First-principles data

formula & space group & functional & largest longitudinal e [C/m²] & largest longitudinal d [pC/N] & largest shear d [pC/N] & size of hydrostatic d [pC/N] & largest longitudinal g [mV m/N] & largest thickness coupling k2 [%] \\
\hline
BCuSSe & Cc, No. 9 & DFT (r2SCAN) & 0.20 & 1.2 & 3.1 & 0.5 & 13.9 & 0.2 \\
GeMoO₆V & Pc, No. 7 & r2SCAN+U and HSE06 & 1.53 & 3.8 & 6.2 & 2.8 & 15.3 & 2.1 \\